{"formula": "C20H24N2", "sg": "#2", "xc": "r2SCAN+rVV10", "average net Bader charge per C atom [e]": 0.09, "average net Bader charge per H atom [e]": 0.03, "average net Bader charge per N atom [e]": -1.29}
{"formula": "LiBi3O4Cl2", "sg": "#38", "xc": "r²SCAN", "average net Bader charge per Li atom [e]": 0.91, "average net Bader charge per Bi atom [e]": 1.90, "average net Bader charge per O atom [e]": -1.27, "average net Bader charge per Cl atom [e]": -0.77}
{"formula": "Hf2TiNi4Ge4", "sg": "Immm", "xc": "r²SCAN", "average net Bader charge per Hf atom [e]": 1.66, "average net Bader charge per Ti atom [e]": 1.37, "average net Bader charge per Ni atom [e]": -0.45, "average net Bader charge per Ge atom [e]": -0.72}
{"formula": "Ac2GaAlO6", "sg": "Fm-3m", "xc": "r²SCAN", "average net Bader charge per Ga atom [e]": 2.00, "average net Bader charge per Al atom [e]": 2.59, "average net Bader charge per Ac atom [e]": 2.28, "average net Bader charge per O atom [e]": -1.52}
{"formula": "ZrRhPtZn", "sg": "#119", "xc": "r²SCAN", "average net Bader charge per Zr atom [e]": 1.78, "average net Bader charge per Rh atom [e]": -0.78, "average net Bader charge per Pt atom [e]": -1.27, "average net Bader charge per Zn atom [e]": 0.27}
{"formula": "YCo3Cu2", "sg": "#191", "xc": "r²SCAN", "average net Bader charge per Y atom [e]": 1.71, "average net Bader charge per Co atom [e]": -0.28, "average net Bader charge per Cu atom [e]": -0.44}
{"formula": "ordered NaHg0.5Cd0.5F4", "sg": "#2", "xc": "r²SCAN", "average net Bader charge per Na atom [e]": 0.91, "average net Bader charge per Hg atom [e]": 1.68, "average net Bader charge per Cd atom [e]": 1.63, "average net Bader charge per F atom [e]": -0.64}
{"formula": "PrAuSn", "sg": "#194", "xc": "r²SCAN", "average net Bader charge per Pr atom [e]": 1.61, "average net Bader charge per Au atom [e]": -1.18, "average net Bader charge per Sn atom [e]": -0.43}
{"formula": "Zr2Ru5SnSi2", "sg": "#127", "xc": "r²SCAN", "average net Bader charge per Zr atom [e]": 1.74, "average net Bader charge per Ru atom [e]": -1.05, "average net Bader charge per Sn atom [e]": 0.46, "average net Bader charge per Si atom [e]": 0.66}
{"formula": "V7W", "sg": "#166", "xc": "r²SCAN", "average net Bader charge per V atom [e]": 0.19, "average net Bader charge per W atom [e]": -1.30}
{"formula": "NaLi2PS4", "sg": "#121", "xc": "r²SCAN", "average net Bader charge per Na atom [e]": 0.88, "average net Bader charge per Li atom [e]": 0.89, "average net Bader charge per P atom [e]": 1.59, "average net Bader charge per S atom [e]": -1.06}
{"formula": "RuRh4Pd", "sg": "P4/mmm", "xc": "r²SCAN", "average net Bader charge per Ru atom [e]": 0.17, "average net Bader charge per Rh atom [e]": -0.03, "average net Bader charge per Pd atom [e]": -0.06}
{"formula": "Ca3Mn3(AsO4)4", "sg": "#14", "xc": "r2SCAN+U", "average net Bader charge per Ca atom [e]": 1.67, "average net Bader charge per Mn atom [e]": 1.56, "average net Bader charge per As atom [e]": 2.81, "average net Bader charge per O atom [e]": -1.31}
{"formula": "PaMn2Si2C", "sg": "#123", "xc": "r²SCAN", "average net Bader charge per Pa atom [e]": 1.75, "average net Bader charge per Mn atom [e]": 0.56, "average net Bader charge per Si atom [e]": -0.70, "average net Bader charge per C atom [e]": -1.47}
{"formula": "BiGaSe3", "sg": "#11", "xc": "r2SCAN+rVV10", "average net Bader charge per Bi atom [e]": 1.14, "average net Bader charge per Ga atom [e]": 1.07, "average net Bader charge per Se atom [e]": -0.74}
{"formula": "Y3HfZr2N6", "sg": "#12", "xc": "r²SCAN", "average net Bader charge per Y atom [e]": 1.81, "average net Bader charge per Hf atom [e]": 2.22, "average net Bader charge per Zr atom [e]": 2.10, "average net Bader charge per N atom [e]": -1.97}
{"formula": "LaYIr2Al", "sg": "Imm2", "xc": "r²SCAN", "average net Bader charge per La atom [e]": 1.37, "average net Bader charge per Y atom [e]": 1.71, "average net Bader charge per Ir atom [e]": -2.29, "average net Bader charge per Al atom [e]": 1.51}
{"formula": "Pd7Au5", "sg": "C2/m", "xc": "r²SCAN", "average net Bader charge per Pd atom [e]": 0.05, "average net Bader charge per Au atom [e]": -0.07}
{"formula": "BaNb7O9", "sg": "#123", "xc": "r²SCAN", "average net Bader charge per Ba atom [e]": 1.61, "average net Bader charge per Nb atom [e]": 1.46, "average net Bader charge per O atom [e]": -1.32}
{"formula": "YSc2MgPd4", "sg": "#166", "xc": "r²SCAN", "average net Bader charge per Y atom [e]": 1.67, "average net Bader charge per Sc atom [e]": 1.59, "average net Bader charge per Mg atom [e]": 1.56, "average net Bader charge per Pd atom [e]": -1.60}
{"formula": "V4Mo2C3As3", "sg": "C2/c", "xc": "r²SCAN", "average net Bader charge per V atom [e]": 1.36, "average net Bader charge per Mo atom [e]": 1.11, "average net Bader charge per C atom [e]": -1.67, "average net Bader charge per As atom [e]": -0.88}
{"formula": "Ba3Ag4", "sg": "#12", "xc": "r²SCAN", "average net Bader charge per Ba atom [e]": 1.17, "average net Bader charge per Ag atom [e]": -0.88}
{"formula": "Ba2NiRhSi2", "sg": "#115", "xc": "r2SCAN+rVV10", "average net Bader charge per Ba atom [e]": 0.93, "average net Bader charge per Ni atom [e]": -0.35, "average net Bader charge per Rh atom [e]": -1.27, "average net Bader charge per Si atom [e]": -0.11}
{"formula": "KNaY2F8", "sg": "Pmmm", "xc": "r²SCAN", "average net Bader charge per K atom [e]": 0.88, "average net Bader charge per Na atom [e]": 0.92, "average net Bader charge per Y atom [e]": 2.42, "average net Bader charge per F atom [e]": -0.83}
{"formula": "Y3NbAl8", "sg": "#160", "xc": "r²SCAN", "average net Bader charge per Y atom [e]": 1.38, "average net Bader charge per Nb atom [e]": 0.20, "average net Bader charge per Al atom [e]": -0.54}
{"formula": "WFe3", "sg": "#123", "xc": "r²SCAN", "average net Bader charge per W atom [e]": 0.21, "average net Bader charge per Fe atom [e]": -0.07}
{"formula": "Ba2TiO4", "sg": "#139", "xc": "r²SCAN", "average net Bader charge per Ba atom [e]": 1.54, "average net Bader charge per Ti atom [e]": 2.30, "average net Bader charge per O atom [e]": -1.35}
{"formula": "Sr2Si2O5(OH)2·H2O", "sg": "#43", "xc": "r²SCAN", "average net Bader charge per Sr atom [e]": 1.68, "average net Bader charge per H atom [e]": 0.64, "average net Bader charge per Si atom [e]": 3.31, "average net Bader charge per O atom [e]": -1.57}
{"formula": "La4CuAl3O12", "sg": "Im-3m", "xc": "r²SCAN", "average net Bader charge per La atom [e]": 2.16, "average net Bader charge per Cu atom [e]": 1.51, "average net Bader charge per Al atom [e]": 2.59, "average net Bader charge per O atom [e]": -1.49}
{"formula": "CuP4S3Br", "sg": "#2", "xc": "r2SCAN+rVV10", "average net Bader charge per Cu atom [e]": 0.47, "average net Bader charge per P atom [e]": 0.49, "average net Bader charge per S atom [e]": -0.62, "average net Bader charge per Br atom [e]": -0.55}
{"formula": "CsCu2Br2Cl", "sg": "#63", "xc": "r2SCAN+rVV10", "average net Bader charge per Cs atom [e]": 0.85, "average net Bader charge per Cu atom [e]": 0.53, "average net Bader charge per Br atom [e]": -0.64, "average net Bader charge per Cl atom [e]": -0.64}
{"formula": "Pt3Ga2Bi", "sg": "#63", "xc": "r²SCAN", "average net Bader charge per Pt atom [e]": -0.77, "average net Bader charge per Ga atom [e]": 0.79, "average net Bader charge per Bi atom [e]": 0.73}